1. CaScS2 in R-3m, No. 166: DFT-PBEsol volume of the conventional unit cell (hexagonal axes, 12 atoms) 230.9 Å³
2. ScAl7N8 in P3m1, No. 156: DFT-PBEsol volume of the conventional unit cell 174.4 Å³, number of atoms in the cell 16
3. lonsdaleite Si: DFT-r2SCAN volume of the conventional unit cell (4 atoms) 80.46 Å³
4. TmP5 in P2_1/m, No. 11: DFT-r2SCAN volume of the conventional unit cell (Z = 2) 238.4 Å³
5. cubic SrF2 in Fm-3m, No. 225: DFT-PBEsol volume of the conventional unit cell (Z = 4) 191.6 Å³
6. Ge5SSe3Te in R3m: DFT-PBEsol volume of the conventional unit cell (hexagonal axes) 665.3 Å³, number of atoms in the cell 30, volume per atom 22.18 Å³
7. PbHg3SeTe3 in P4/mmm: DFT-PBEsol volume of the conventional unit cell (Z = 1) 220.7 Å³
8. Ce3Al in P6_3/mmc, No. 194: r2SCAN+D4 volume of the conventional unit cell (8 atoms) 208.2 Å³
9. CdZn3Se4 in P-43m, No. 215: DFT-r2SCAN volume of the conventional unit cell 193.1 Å³, number of formula units Z 1
10. ZrTi3Si4 in Pm, No. 6: DFT-PBE volume of the conventional unit cell (8 atoms) 125.6 Å³
11. ZrW2O8 in P-3m1, No. 164: rev-vdW-DF2 volume of the conventional unit cell 179.6 Å³, number of atoms in the cell 11
12. Ga2Al2P3As in Cm, No. 8: PW91 volume of the conventional unit cell 350.2 Å³, number of formula units Z 2
13. HfSb2 in P4/nmm: MS-B86bl volume of the conventional unit cell (Z = 2) 143.0 Å³
14. MgSn5O6 in Cm, No. 8: PBE+D3(BJ) volume of the conventional unit cell 415.0 Å³, number of atoms in the cell 24
15. Ti5Ru in Cmmm, No. 65: DFT-PBEsol volume of the conventional unit cell (Z = 2) 189.0 Å³
16. La2Mg3N4 in P-3m1, No. 164: DFT-r2SCAN volume of the conventional unit cell 279.7 Å³, number of formula units Z 2, volume per atom 15.54 Å³
17. umangite (Cu3Se2): DFT-PBE volume of the conventional unit cell 178.6 Å³, number of atoms in the cell 10
18. C8H7SbO2 in P21: HSE06+D3 volume of the conventional unit cell 441.4 Å³, number of formula units Z 2
19. BaSrLaInO5 in Pnma, No. 62: DFT-r2SCAN volume of the conventional unit cell (36 atoms) 606.6 Å³
20. InGaAsSb in P3m1, No. 156: PBE0 volume of the conventional unit cell 113.5 Å³, number of formula units Z 1
21. CuAu-ordered GaAlN2: PET-OMat-S (machine-learned potential) volume of the conventional unit cell 44.76 Å³, number of atoms in the cell 4
22. ScAlO3 in Cc: MACE-MPA-0 (machine-learned potential) volume of the conventional unit cell 298.1 Å³, number of formula units Z 4
23. ZrTi2GeO8 in Cm, No. 8: DFT-PBEsol volume of the conventional unit cell 285.6 Å³, number of formula units Z 2
24. ZrCuGe in P-62m: DFT-PBEsol volume of the conventional unit cell 142.6 Å³, number of atoms in the cell 9
25. Ca3C2O5(SO4)2 in P2, No. 3: DFT-r2SCAN volume of the conventional unit cell 267.2 Å³, number of formula units Z 1
26. Sc3MgO in Pm-3m, No. 221: SevenNet-l3i5 (machine-learned potential) volume of the conventional unit cell (Z = 1) 90.22 Å³
27. MgZrCo4 in F-43m: DFT-PBEsol volume of the conventional unit cell 307.4 Å³, number of atoms in the cell 24
28. C54 TiGe2 in Fddd: DFT-PBEsol volume of the conventional unit cell (24 atoms) 372.2 Å³, volume per atom 15.51 Å³
29. Al2AsP in P4/mmm, No. 123: rSCAN volume of the conventional unit cell (4 atoms) 68.40 Å³, volume per atom 17.10 Å³
30. InBN2 in R3m, No. 160: PET-OMAD-S (machine-learned potential) volume of the conventional unit cell (hexagonal axes) 125.7 Å³, number of formula units Z 3, volume per atom 10.47 Å³
31. SrLa2Ag in P4mm: SG4 volume of the conventional unit cell (Z = 1) 132.4 Å³
32. Sr2ZrRuO6 in I4/m, No. 87: DFT-PBE volume of the conventional unit cell 268.9 Å³, number of atoms in the cell 20